* LaAgSi2 (space group No. 63): DFT (r2SCAN) La 5d partial density of states at the Fermi level per eV per La atom 0.35, La 4f partial density of states at the Fermi level per eV per La atom 0.10, Ag 4d partial density of states at the Fermi level per eV per Ag atom 0.048, Si 3p partial density of states at the Fermi level per eV per Si atom 0.20
* SrGa7 (space group No. 12): DFT (r2SCAN) Sr 4d partial density of states at the Fermi level per eV per Sr atom 0.19, Ga 4s partial density of states at the Fermi level per eV per Ga atom 0.053, Ga 4p partial density of states at the Fermi level per eV per Ga atom 0.16
* ScHfS3 (space group No. 11): DFT (r2SCAN) Sc 3d partial density of states at the Fermi level per eV per Sc atom 0.98, Hf 5d partial density of states at the Fermi level per eV per Hf atom 1.23, S 3p partial density of states at the Fermi level per eV per S atom 0.11
* GaAlBi2 (space group R3m): r2SCAN+rVV10 Ga 4s partial density of states at the Fermi level per eV per Ga atom 0.00, Ga 4p partial density of states at the Fermi level per eV per Ga atom 0.003, Al 3p partial density of states at the Fermi level per eV per Al atom 0.002, Bi 6s partial density of states at the Fermi level per eV per Bi atom 0.00, Bi 6p partial density of states at the Fermi level per eV per Bi atom 0.011
* ScZrB4 (space group Immm): DFT (r2SCAN) Sc 3d partial density of states at the Fermi level per eV per Sc atom 0.37, Zr 4d partial density of states at the Fermi level per eV per Zr atom 0.44, B 2p partial density of states at the Fermi level per eV per B atom 0.075
* Sr2Pd4As3P (space group P-4m2): DFT (r2SCAN) Sr 4d partial density of states at the Fermi level per eV per Sr atom 0.34, Pd 4d partial density of states at the Fermi level per eV per Pd atom 0.39, As 4s partial density of states at the Fermi level per eV per As atom 0.038, As 4p partial density of states at the Fermi level per eV per As atom 0.59, P 3p partial density of states at the Fermi level per eV per P atom 0.35
* TlCuScSe3 (space group No. 11): r2SCAN+rVV10 Tl 6s partial density of states at the Fermi level per eV per Tl atom 0.15, Tl 6p partial density of states at the Fermi level per eV per Tl atom 0.025, Cu 3d partial density of states at the Fermi level per eV per Cu atom 0.56, Sc 3d partial density of states at the Fermi level per eV per Sc atom 0.14, Se 4p partial density of states at the Fermi level per eV per Se atom 0.56
* Sc2Ni4Zn5 (space group Fmmm): DFT (r2SCAN) Sc 3d partial density of states at the Fermi level per eV per Sc atom 1.14, Ni 3d partial density of states at the Fermi level per eV per Ni atom 0.43, Zn 3d partial density of states at the Fermi level per eV per Zn atom 0.014
* BaIn2Sn3 (space group No. 191): DFT (r2SCAN) Ba 5d partial density of states at the Fermi level per eV per Ba atom 0.39, In 5s partial density of states at the Fermi level per eV per In atom 0.14, In 5p partial density of states at the Fermi level per eV per In atom 0.31, Sn 5s partial density of states at the Fermi level per eV per Sn atom 0.11, Sn 5p partial density of states at the Fermi level per eV per Sn atom 0.42
* MoFeCo6 (space group No. 123): DFT (r2SCAN) Mo 4d partial density of states at the Fermi level per eV per Mo atom 0.78, Fe 3d partial density of states at the Fermi level per eV per Fe atom 0.25, Co 3d partial density of states at the Fermi level per eV per Co atom 1.01
* Ta2Cr4Zn3N3 (space group C2/c): DFT (r2SCAN) Ta 5d partial density of states at the Fermi level per eV per Ta atom 0.40, Cr 3d partial density of states at the Fermi level per eV per Cr atom 0.77, Zn 3d partial density of states at the Fermi level per eV per Zn atom 0.012, N 2p partial density of states at the Fermi level per eV per N atom 0.062
* Nb6FePd (space group I4/mmm): DFT (r2SCAN) Nb 4d partial density of states at the Fermi level per eV per Nb atom 0.93, Fe 3d partial density of states at the Fermi level per eV per Fe atom 0.87, Pd 4d partial density of states at the Fermi level per eV per Pd atom 0.51
* SrFe4Al8 (space group No. 139): DFT (r2SCAN) Sr 4d partial density of states at the Fermi level per eV per Sr atom 0.32, Fe 3d partial density of states at the Fermi level per eV per Fe atom 0.92, Al 3p partial density of states at the Fermi level per eV per Al atom 0.21
* SrMg4Ni (space group No. 51): DFT (r2SCAN) Sr 4d partial density of states at the Fermi level per eV per Sr atom 0.96, Ni 3d partial density of states at the Fermi level per eV per Ni atom 0.49
* Y2PdZn4Ga3 (space group No. 115): DFT (r2SCAN) Y 4d partial density of states at the Fermi level per eV per Y atom 0.87, Pd 4d partial density of states at the Fermi level per eV per Pd atom 0.28, Zn 3d partial density of states at the Fermi level per eV per Zn atom 0.016, Ga 4s partial density of states at the Fermi level per eV per Ga atom 0.030, Ga 4p partial density of states at the Fermi level per eV per Ga atom 0.44
* Y4ScMg5 (space group No. 123): DFT (r2SCAN) Y 4d partial density of states at the Fermi level per eV per Y atom 1.37, Sc 3d partial density of states at the Fermi level per eV per Sc atom 1.51
* La2Co3Ru (space group Cm): DFT (r2SCAN) La 5d partial density of states at the Fermi level per eV per La atom 0.42, La 4f partial density of states at the Fermi level per eV per La atom 0.089, Co 3d partial density of states at the Fermi level per eV per Co atom 0.70, Ru 4d partial density of states at the Fermi level per eV per Ru atom 0.61
* CoPt9Al2 (space group No. 123): DFT (r2SCAN) Co 3d partial density of states at the Fermi level per eV per Co atom 0.42, Pt 5d partial density of states at the Fermi level per eV per Pt atom 0.76, Al 3p partial density of states at the Fermi level per eV per Al atom 0.086
* Sr3Au2Ge4 (space group No. 12): DFT (r2SCAN) Sr 4d partial density of states at the Fermi level per eV per Sr atom 0.41, Au 5d partial density of states at the Fermi level per eV per Au atom 0.099, Ge 4s partial density of states at the Fermi level per eV per Ge atom 0.013, Ge 4p partial density of states at the Fermi level per eV per Ge atom 0.40
* Lu5Sn3 (space group No. 193): DFT (r2SCAN) Lu 5d partial density of states at the Fermi level per eV per Lu atom 0.69, Lu 4f partial density of states at the Fermi level per eV per Lu atom 0.001, Sn 5s partial density of states at the Fermi level per eV per Sn atom 0.009, Sn 5p partial density of states at the Fermi level per eV per Sn atom 0.084
* BaFe2C2 (space group I4/mmm): DFT (r2SCAN) Ba 5d partial density of states at the Fermi level per eV per Ba atom 0.27, Fe 3d partial density of states at the Fermi level per eV per Fe atom 0.79, C 2p partial density of states at the Fermi level per eV per C atom 0.11
* MgFeRhIr (space group No. 216): DFT (r2SCAN) Fe 3d partial density of states at the Fermi level per eV per Fe atom 0.21, Rh 4d partial density of states at the Fermi level per eV per Rh atom 0.41, Ir 5d partial density of states at the Fermi level per eV per Ir atom 0.45
* MgMn2Pd9 (space group No. 123): DFT (r2SCAN) Mn 3d partial density of states at the Fermi level per eV per Mn atom 0.22, Pd 4d partial density of states at the Fermi level per eV per Pd atom 0.90
* TiFeAs (space group Pnma): DFT (r2SCAN) Ti 3d partial density of states at the Fermi level per eV per Ti atom 0.80, Fe 3d partial density of states at the Fermi level per eV per Fe atom 0.56, As 4s partial density of states at the Fermi level per eV per As atom 0.007, As 4p partial density of states at the Fermi level per eV per As atom 0.064